First-principles data

crystal; symmetry; case; theory; remark; formation enthalpy [eV per atom]; expt.
hexagonal YV6Sn4Sb2; #191; non-spin-polarized; r2SCAN; -; -0.26; -
trigonal Pd4Cu3Zn2; #164; -; r2SCAN; -; -0.32; -
orthorhombic Cs3MgInSn3; #31; -; r2SCAN; -; -0.33; -
monoclinic ordered Sc3AsTe1.5S0.5; #12; -; r2SCAN; -; -1.57; -
triclinic Zr4O5N2; #1; -; r2SCAN; -; -3.08; -
monoclinic Mg2Zn4S2TeSe3; #5; -; SevenNet-l3i5+D3(BJ) (machine-learned potential); -; -0.86; -
CsCl-type TaMo; -; -; RPA@PBEsol; doubtful: it includes the strain energy of another functional's geometry; -0.20; -
orthorhombic VO2; #44; -; r2SCAN+U; -; -2.44; VO2 (P21/c): formation enthalpy -717.6 kJ/mol, or -2.479 eV/atom (298.15 K)